DFT results

| Crystal | Symmetry | Theory | Remark | Result |
|---|---|---|---|---|
| Sc3Si4Bi3 | P2/m | r2SCAN+rVV10 | - | unit cell volume (Z = 8) 1827 Å³ |
| YFe2GeSi | I4mm | rMS-RPBEl | doubtful | unit cell volume 154.4 Å³; number of formula units Z 2; volume per atom 15.44 Å³ |
| V-Ru-Zn compound VRu2Zn | P4/mmm | DFT-PBEsol | - | unit cell volume 52.45 Å³; number of atoms in the cell 4 |
| indium selenide In3Se2 | C2/m | DFT (LDA) | - | unit cell volume 251.6 Å³; number of atoms in the cell 10 |